First-principles data

Formula	Space group	Method	Result
Cu3Mg9Y	No. 12	r²SCAN	plasma frequency 4.60 eV; rms Fermi velocity 5.41 ×10⁵ m/s; resistivity times mean free path 14.0 ×10⁻¹⁶ Ω m²; lowest plasma frequency 4.43 eV; highest plasma frequency 4.73 eV; resistivity times mean free path along best axis 13.3 ×10⁻¹⁶ Ω m²
Mg2Ni12Si7	No. 174	r²SCAN	plasma frequency 2.66 eV; rms Fermi velocity 2.57 ×10⁵ m/s; resistivity times mean free path 21.0 ×10⁻¹⁶ Ω m²; lowest plasma frequency 2.66 eV; highest plasma frequency 2.67 eV; resistivity times mean free path along best axis 18.7 ×10⁻¹⁶ Ω m²
Ag2Au5Zn	No. 139	r²SCAN	plasma frequency 7.69 eV; rms Fermi velocity 11.6 ×10⁵ m/s; resistivity times mean free path 10.1 ×10⁻¹⁶ Ω m²; lowest plasma frequency 7.68 eV; highest plasma frequency 7.69 eV; resistivity times mean free path along best axis 9.95 ×10⁻¹⁶ Ω m²
HfOs	No. 221	r²SCAN	plasma frequency 4.03 eV; rms Fermi velocity 9.11 ×10⁵ m/s; resistivity times mean free path 27.8 ×10⁻¹⁶ Ω m²